DFT results

Q: What does r²SCAN give for bismuth selenite (No. 14) (at 300 K)?
A: The lattice heat conductivity is 0.96 W m⁻¹ K⁻¹, the lattice thermal conductivity κ_pure of isotopically pure material is 0.96 W m⁻¹ K⁻¹, the lattice thermal conductivity at a grain size of 100 nm is 0.84 W m⁻¹ K⁻¹, the lattice thermal diffusivity is 0.46 mm²/s, the CV is 2.09 MJ/(m³ K) and the anharmonic phonon linewidth as a percentage of phonon frequency (weighted by heat capacity) is 3.8.

Task: estimate the r2SCAN+U result for Mn3Co2O8 (No. 31) (at 600 K).
Answer: lattice heat conductivity 8.2 W m⁻¹ K⁻¹, lattice thermal conductivity κ_pure of isotopically pure material 8.3 W m⁻¹ K⁻¹, lattice thermal conductivity at a grain size of 100 nm 5.8 W m⁻¹ K⁻¹, lattice thermal diffusivity 2.2 mm²/s, CV 3.73 MJ/(m³ K) and anharmonic phonon linewidth as a percentage of phonon frequency (weighted by heat capacity) 1.9